r2SCAN+U, with Yb³⁺ and U = 5 eV run on YbCO [C2/m, monoclinic], U: 5, valence: 3 finished: position of the highest filled 4f level by r2SCAN+U = -3.4 eV, position of the lowest empty 4f level by r2SCAN+U = 2.6 eV
r2SCAN+U, with Ce³⁺ and U = 5 eV run on CeNb3O9 [Pmmm, orthorhombic], U: 5, valence: 3 finished: position of the highest filled 4f level by r2SCAN+U = -0.3 eV, position of the lowest empty 4f level by r2SCAN+U = 5.6 eV
r2SCAN+U, with Yb²⁺ and U = 7 eV run on YbGaSiH [P3m1], U: 7, valence: 2 finished: position of the highest filled 4f level by r2SCAN+U = -2.0 eV
r2SCAN+U, with Eu²⁺ and U = 5 eV run on EuZn2P2 [P-3m1, trigonal], U: 5, valence: 2 finished: position of the highest filled 4f level by r2SCAN+U = -1.3 eV, position of the lowest empty 4f level by r2SCAN+U = 8.8 eV